{"compound": "omeiite (OsAs2)", "space_group": "Pnnm", "system": "at 600 K", "method": "DFT-r2SCAN", "frequency below which phonons contribute 50% of κL in 100 nm grains [cm^-1]": 114, "frequency below which phonons contribute 90% of κL in 100 nm grains [cm^-1]": 213}
{"compound": "cubic Li4Be3P3O12Cl", "space_group": "No. 218", "system": "at 300 K", "method": "DFT-r2SCAN", "frequency below which phonons contribute 50% of κL in 100 nm grains [cm^-1]": 87, "frequency below which phonons contribute 90% of κL in 100 nm grains [cm^-1]": 229}
{"compound": "Mg2Ta2O7", "space_group": "P-1", "system": "at 300 K", "method": "DFT-r2SCAN", "frequency below which phonons contribute 50% of κL in 100 nm grains [cm^-1]": 78, "frequency below which phonons contribute 90% of κL in 100 nm grains [cm^-1]": 355}
{"compound": "CaAl2Ge2O8", "space_group": "P-3", "system": "at 300 K", "method": "DFT-r2SCAN", "frequency below which phonons contribute 50% of κL in 100 nm grains [cm^-1]": 86, "frequency below which phonons contribute 90% of κL in 100 nm grains [cm^-1]": 265}
{"compound": "orthorhombic InVO4 (indium vanadate)", "space_group": "No. 30", "system": "at 600 K", "method": "DFT-r2SCAN", "frequency below which phonons contribute 50% of κL in 100 nm grains [cm^-1]": 85, "frequency below which phonons contribute 90% of κL in 100 nm grains [cm^-1]": 458}
{"compound": "orthorhombic SbO2 (antimony tetroxide)", "space_group": "No. 33", "system": "at 300 K", "method": "DFT-r2SCAN", "frequency below which phonons contribute 50% of κL in 100 nm grains [cm^-1]": 81, "frequency below which phonons contribute 90% of κL in 100 nm grains [cm^-1]": 246}
{"compound": "ZnSiF6", "space_group": "R-3", "system": "at 600 K", "method": "DFT-r2SCAN", "frequency below which phonons contribute 50% of κL in 100 nm grains [cm^-1]": 71, "frequency below which phonons contribute 90% of κL in 100 nm grains [cm^-1]": 504}
{"compound": "trigonal Zn2SrN2", "space_group": "No. 164", "system": "at 600 K", "method": "DFT-r2SCAN", "frequency below which phonons contribute 50% of κL in 100 nm grains [cm^-1]": 104, "frequency below which phonons contribute 90% of κL in 100 nm grains [cm^-1]": 186}
{"compound": "rhombohedral HfBa4O6", "space_group": "No. 167", "system": "at 600 K", "method": "DFT-r2SCAN", "frequency below which phonons contribute 50% of κL in 100 nm grains [cm^-1]": 56, "frequency below which phonons contribute 90% of κL in 100 nm grains [cm^-1]": 242}
{"compound": "WMoSe2S2", "space_group": "P-3m1", "system": "at 300 K", "method": "r2SCAN+rVV10", "frequency below which phonons contribute 50% of κL in 100 nm grains [cm^-1]": 105, "frequency below which phonons contribute 90% of κL in 100 nm grains [cm^-1]": 144}
{"compound": "MgAlBO4", "space_group": "Pnma", "system": "at 300 K", "method": "DFT-r2SCAN", "frequency below which phonons contribute 50% of κL in 100 nm grains [cm^-1]": 165, "frequency below which phonons contribute 90% of κL in 100 nm grains [cm^-1]": 339}
{"compound": "monoclinic TiDyO3Cl", "space_group": "No. 12", "system": "at 600 K", "method": "DFT-r2SCAN", "frequency below which phonons contribute 50% of κL in 100 nm grains [cm^-1]": 70, "frequency below which phonons contribute 90% of κL in 100 nm grains [cm^-1]": 405}
{"compound": "rhombohedral ErCsS2", "space_group": "No. 166", "system": "at 600 K", "method": "r2SCAN+rVV10", "frequency below which phonons contribute 50% of κL in 100 nm grains [cm^-1]": 56, "frequency below which phonons contribute 90% of κL in 100 nm grains [cm^-1]": 114}
{"compound": "monoclinic BaAs2P", "space_group": "No. 12", "system": "at 300 K", "method": "r2SCAN+rVV10", "frequency below which phonons contribute 50% of κL in 100 nm grains [cm^-1]": 48, "frequency below which phonons contribute 90% of κL in 100 nm grains [cm^-1]": 100}
{"compound": "orthorhombic GaInSeS2", "space_group": "No. 36", "system": "at 300 K", "method": "r2SCAN+rVV10", "frequency below which phonons contribute 50% of κL in 100 nm grains [cm^-1]": 50, "frequency below which phonons contribute 90% of κL in 100 nm grains [cm^-1]": 109}
{"compound": "ScWMoO6", "space_group": "P-31c", "system": "at 300 K", "method": "r2SCAN+U", "frequency below which phonons contribute 50% of κL in 100 nm grains [cm^-1]": 80, "frequency below which phonons contribute 90% of κL in 100 nm grains [cm^-1]": 233}